Calculated properties

## Sc2CrF8 in C2/m, (111) surface, ending in F over F and F, from the bulk band edges
r2SCAN+U results
surface electron affinity: 3.18 eV

## HfGeO4 in Cmmm, no. 65, (010) surface, thickness t = 6.6 Å
HSE06@PBE results
surface electron affinity: 4.92 eV

## Sr7GeN6 in Pbcn, no. 60, (100) surface, outermost layer Sr, subsurface Sr and N, from the bulk band edges
HSE06 results
surface electron affinity: 0.07 eV

## ordered Mg0.5Cd0.5Te in R3m, no. 160, (01-18) surface, outermost layer MgCdTe2, subsurface MgCdTe2, from the bulk band edges
HSE06 results
surface electron affinity: 3.77 eV

## La2CF2 in P-3m1, no. 164, (01-11) surface, outermost layer F, subsurface La, from the bulk band edges
r2SCAN results
surface electron affinity: 2.11 eV

## HRhS2 in Pmn21, sheet, 3 layers
TPSS results
surface electron affinity: 4.76 eV

## thiospinel Cr2ZnS4, (110) surface, outermost layer a half layer of S, subsurface a half layer of Cr, a half layer of S and ZnCrS2, from the bulk band edges
r2SCAN results
surface electron affinity: 5.35 eV

## double perovskite RuCoY2O6, (010) surface, outermost layer a half layer of O, subsurface a half layer of O and Y, from the bulk band edges
HSE06 results
surface electron affinity: 4.31 eV

## ordered MgS0.5Se0.5 in I-42d, no. 122, (110) surface, thickness t = 12.3 Å
PBEsol+D3(BJ) results
surface electron affinity: 3.37 eV

## ScIrO4 in P21/c, (001) surface, 3.5 Å film
PBEsol results
surface electron affinity: 5.63 eV

## CuNa2As in Cmcm, no. 63, (310) surface, outermost layer As, subsurface Na, from the bulk band edges
HSE06 results
surface electron affinity: 2.53 eV

## alpha-Rb2Te, (010) surface, thickness t = 5.5 Å
HSE06 results
surface electron affinity: 0.91 eV
experiment: Rb2Te (phase not stated): surface electron affinity 0.5 eV

## AsSe2 in C2/m, no. 12, free-standing 2D crystal, thickness of 3 layers
r2SCAN+D3(BJ) results
surface electron affinity: 4.30 eV

## NbLi7O6 in R3, no. 146, (11-26) surface, outermost layer 2 O, subsurface Li4NbO, from the bulk band edges
HSE06 results
surface electron affinity: 0.73 eV

## Cs2PSe5 in P-1, (001) surface, ending in Se over Cs, from the bulk band edges
r2SCAN+rVV10 results
surface electron affinity: 2.62 eV

## Y2O2CN2 in P6_3/mmc, no. 194, (0001) surface, outermost layer O, subsurface Y, from the bulk band edges
r2SCAN results
surface electron affinity: 1.85 eV

## CsSbS2 in P21/c, (110) surface, ending in Cs over S, from the bulk band edges
r2SCAN+rVV10 results
surface electron affinity: 2.23 eV

## half-Heusler SnPtTi, (100) surface, outermost layer a half layer of Pt, subsurface TiSn, from the bulk band edges
HSE06 results
surface electron affinity: 3.55 eV

## CuInO3 in R3m, (11-20) surface, 10.2 Å film
OFR2 results
remark: doubtful: the cells may differ in a second way, such as a distortion that only some of them made, so their differences needn't come from the stated change
surface electron affinity: 5.56 eV

## Sn2Ge3C in Imm2, no. 44, (100) surface, thickness t = 3.9 Å
r2SCAN results
surface electron affinity: 4.06 eV

## ordered CuInSe1.5S0.5 in C2, no. 5, (001) surface, outermost layer Cu, subsurface Se, from the bulk band edges
HSE06 results
surface electron affinity: 4.73 eV

## CuAu-ordered GaSb0.5As0.5 in P-4m2, no. 115, (100) surface, outermost layer GaSb, subsurface GaAs, from the bulk band edges
r2SCAN+rVV10 results
surface electron affinity: 4.50 eV

## Bi2Sr5O2 in P4/mmm, no. 123, (102) surface, outermost layer a half layer of Sr, subsurface Sr and Sr, from the bulk band edges
HSE06 results
surface electron affinity: 1.03 eV

## CuOHF in P2_1/c, no. 14, (010) surface, outermost layer CuF, subsurface OH, from the bulk band edges
HSE06 results
surface electron affinity: 3.39 eV